DFT results

* TaZr2S5Se [P3m1]: rVV10 unit cell volume 200.5 Å³, number of formula units Z 1
* WFeGe [F-43m]: DFT (r2SCAN) unit cell volume (Z = 4) 174.6 Å³
* LuAg2GaS4 [I-4]: hybrid DFT (HSE06) unit cell volume (Z = 2) 384.0 Å³, volume per atom 24.00 Å³
* BaLa2Co [R3m]: HSE12s unit cell volume (hexagonal axes) 454.6 Å³, number of formula units Z 3
* NaMg4SbBi2 [P4/mmm]: DFT (r2SCAN) unit cell volume (Z = 1) 243.0 Å³
* SnGeSeTe [R3m]: SevenNet-l3i5 (machine-learned potential) unit cell volume (hexagonal axes) 343.3 Å³, number of formula units Z 3
* Co2Al3 [C2/m]: DFT-PBEsol unit cell volume 131.2 Å³, number of formula units Z 2
* NbVCl6 [Fm-3m]: DFT (r2SCAN) unit cell volume 917.0 Å³, number of atoms in the cell 32